Computed values

ordered Si0.5Ge0.5 [P-6m2] | PET-MAD-S 1.6 (machine-learned potential) | energy relative to zinc blende 8.96 meV atom⁻¹